First-principles data

optB88-vdW gives CoNiAl2 (Cm) a cell volume of 98.13 Å³ and a number of atoms in the cell of 8.
r2SCAN gives NiPtHg4 (P4/mmm) a unit cell volume (6 atoms) of 125.8 Å³ and a volume per atom of 20.96 Å³.
r2SCAN+rVV10 gives IrGe2 (Fm-3m) a cell volume V (12 atoms) of 205.2 Å³.
r2SCAN+U gives TiGe2O6 (C2/c) a unit cell volume (Z = 4) of 463.3 Å³.